formula; space group; functional; result
Ca₄Pd₂N; I4/mmm, no. 139; r2SCAN meta-GGA; "interband ε2 (0.5 eV) 17; interband ε2 (0.75 eV) 3.4; interband ε2 (1 eV) 3.0; interband ε2 (1.25 eV) 3.7; interband ε2 (1.5 eV) 8.2; interband ε2 (2 eV) 18"
Y₄AgZn₃; P4/mmm, no. 123; r2SCAN meta-GGA; "interband ε2 (3 eV) 12; interband ε2 (5 eV) 4.4"